First-principles data

Calculations on Mn3Pt4Cu (Pmmm, No. 47) with r2SCAN yield a volume dependence of the magnetic moment, ∂ln m/∂ln V of 0.40 and an inverse volume compressibility of 188 GPa. Calculations on Hf3Mn2Si4 (C2/m, No. 12) with r2SCAN yield a volume dependence of the magnetic moment, ∂ln m/∂ln V of 2.43 and an inverse volume compressibility of 132 GPa. With r2SCAN, we obtain for Ca2AlF8 (C2/m, No. 12) a volume per atom of 12.6 Å3/atom. Calculations on the O(F) defect in Sr3SeF3 (R-3, No. 148) (1 out of 12) with r2SCAN+D3(BJ) yield a net μ_spin per cell of 1 μ_B and a largest atomic spin magnetic moment of 0.021 μ_B. With r2SCAN+U, we obtain for FeAl7W8O32 (Cm, No. 8) a bulk modulus K of 257 GPa. Calculations on CaZn2GaSi (I-4m2, No. 119) with r2SCAN yield an average QTAIM atomic volume of Ca of 14.1 Å3, an average QTAIM atomic volume of Zn of 18.4 Å3, an average QTAIM atomic volume of Ga of 18.8 Å3 and an average QTAIM atomic volume of Si of 21.5 Å3. Calculations on La4Bi3Te (P2/c, No. 13) with rVV10 yield a N(E) within ~0.4 eV of EF of 0.389 states/eV per atom. Calculations on La5InTe8 (I-4, No. 82) with r2SCAN+rVV10 and r2SCAN yield a stiffness matrix element C11 of 96.9 GPa, a stiffness matrix element C12 of 24.0 GPa, a stiffness matrix element C13 of 27.0 GPa, a stiffness matrix element C33 of 103 GPa, a stiffness matrix element C44 of 22.3 GPa and a stiffness matrix element C66 of 18.8 GPa. Calculations on FrLuPo2 (R-3m, No. 166) with r2SCAN+rVV10 shifted to the HSE06 gap yield a computed absorption edge offset above Eg of 0.39 eV, a photon energy at which the direct absorption coefficient reaches 10 μm⁻¹ of 2.59 eV, a coefficient of direct absorption for 589 nm light of 2.3 per μm and an ideal solar cell efficiency for a 0.5 μm thick absorber with direct absorption only of 22.5 %. Calculations on K2Sc2TiS6 (C2/m, No. 12) with HSE06 yield a computed min. direct gap of 2.25 eV and a computed band gap with SOC of 1.93 eV. Calculations on melilite-type distrontium magnesium disilicate(001) with band alignment in G0W0 (on r2SCAN's bands) yield an ionisation energy of the most stable surface (G₀W₀) of 5.40 eV and a depth of the G0W0 conduction band minimum below the vacuum level at the most stable surface of -2.38 eV. Calculations on SmNi2As2 (P4/nmm) with r2SCAN yield an abs. cross section per particle volume (small sphere in water, 400–700 nm) of 16 μm²/μm³ and an abs. cross section per particle volume (small sphere in water, 700–1350 nm) of 7.0 μm²/μm³. Calculations on MgMn2Se2Te (Imm2, No. 44) (same cell size and shape as MgZn2Se2Te) with PBEsol yield a lowest q = 0 optical phonon frequency ν_opt (minus sign if imaginary) of 37.07 1/cm. With r2SCAN, we obtain for GdCu2Sn2 (P4/nmm, No. 129) a maximum local spin magnetic moment μ_spin within a sphere of 7.15 μ_B. Calculations on HfZrMnRu (P4mm) with r2SCAN yield a size of the spin moment per hafnium atom with spin-orbit interaction included of 0.29 μ_B, a size of the spin moment per zirconium atom with spin-orbit interaction included of 0.39 μ_B, a size of the spin moment per manganese atom with spin-orbit interaction included of 3.17 μ_B and a net spin moment with SOC of 1.92 μB per formula unit. With PET-OMat-S (machine-learned potential), we obtain for LaRhIn2 (Cmcm, No. 63) an E_form of -0.66 eV atom⁻¹.